Calculated properties

Compound & Symmetry & System & Functional & Remark & Result \\
\hline
MgTaTi2 & No. 65 & - & PBEsol+DMFT & - & largest screened d-shell local moment in the paramagnetic phase 0.293 Bohr magnetons; largest instantaneous d-shell magnetic moment 1.707 Bohr magnetons; quasiparticle mass enhancement 1.220 \\
Mo5Nb3 & No. 123 & - & PBEsol+DMFT & - & largest screened d-shell local moment in the paramagnetic phase 0.072 Bohr magnetons; largest instantaneous d-shell magnetic moment 1.754 Bohr magnetons; quasiparticle mass enhancement 1.087 \\
ε-Fe3N & - & - & PBEsol+DMFT & - & largest screened d-shell local moment in the paramagnetic phase 1.241 Bohr magnetons; largest instantaneous d-shell magnetic moment 2.152 Bohr magnetons; quasiparticle mass enhancement 2.846 \\
MnP-type SV & - & [100] axis strained uniaxially by +0.8% & PBEsol+DMFT & - & largest screened d-shell local moment in the paramagnetic phase 0.463 Bohr magnetons; largest instantaneous d-shell magnetic moment 1.907 Bohr magnetons; quasiparticle mass enhancement 1.559 \\
Al2Ni7 & No. 164 & - & PBEsol+DMFT & - & largest screened d-shell local moment in the paramagnetic phase 0.190 Bohr magnetons; largest instantaneous d-shell magnetic moment 1.020 Bohr magnetons; quasiparticle mass enhancement 1.679 \\
AsBaPRu2 & No. 107 & - & PBEsol+DMFT & - & largest screened d-shell local moment in the paramagnetic phase 0.059 Bohr magnetons; largest instantaneous d-shell magnetic moment 1.449 Bohr magnetons; quasiparticle mass enhancement 1.110 \\
ZrV2S4Se2 & P-3m1 & - & PBEsol+DMFT & - & largest screened d-shell local moment in the paramagnetic phase 0.900 Bohr magnetons; largest instantaneous d-shell magnetic moment 1.960 Bohr magnetons; quasiparticle mass enhancement 1.860 \\
orthorhombic CuGeO3 & Pmma & Sb substituting for Ge, 25% Sb & PBEsol+DMFT & not the ground state & largest screened d-shell local moment in the paramagnetic phase 0.879 Bohr magnetons; largest instantaneous d-shell magnetic moment 0.955 Bohr magnetons \\
AgCoNbRu & No. 47 & platinum at the ruthenium position, 12.5% Pt-doped & PBEsol+DMFT & - & largest screened d-shell local moment in the paramagnetic phase 0.523 Bohr magnetons; largest instantaneous d-shell magnetic moment 1.732 Bohr magnetons \\
Co3FeSc2 & No. 166 & (0001) plane strained biaxially by +1.6% & PBEsol+DMFT & - & largest screened d-shell local moment in the paramagnetic phase 1.373 Bohr magnetons; largest instantaneous d-shell magnetic moment 2.133 Bohr magnetons; quasiparticle mass enhancement 2.356 \\
RhCoZnAl & F-43m & - & PBEsol+DMFT & - & largest screened d-shell local moment in the paramagnetic phase 0.246 Bohr magnetons; largest instantaneous d-shell magnetic moment 1.372 Bohr magnetons; quasiparticle mass enhancement 1.467 \\
gamma′-AlNi3 & No. 221 & (110) plane strained biaxially by +1.2% & PBEsol+DMFT & - & largest screened d-shell local moment in the paramagnetic phase 0.157 Bohr magnetons; largest instantaneous d-shell magnetic moment 1.002 Bohr magnetons; quasiparticle mass enhancement 1.680 \\
LiNi2P2 & No. 139 & - & PBEsol+DMFT & - & largest screened d-shell local moment in the paramagnetic phase 0.067 Bohr magnetons; largest instantaneous d-shell magnetic moment 0.989 Bohr magnetons \\
AlNi4Zn3 & No. 139 & - & PBEsol+DMFT & - & largest screened d-shell local moment in the paramagnetic phase 0.029 Bohr magnetons; largest instantaneous d-shell magnetic moment 0.922 Bohr magnetons; quasiparticle mass enhancement 1.224 \\
NiSbZr & No. 186 & with the lattice vectors of TiNiSb & PBEsol+DMFT & - & largest screened d-shell local moment in the paramagnetic phase 0.011 Bohr magnetons; largest instantaneous d-shell magnetic moment 0.944 Bohr magnetons; quasiparticle mass enhancement 1.075 \\
SrMnPtAs2 & F222 & - & PBEsol+DMFT & - & largest screened d-shell local moment in the paramagnetic phase 3.212 Bohr magnetons; largest instantaneous d-shell magnetic moment 3.437 Bohr magnetons \\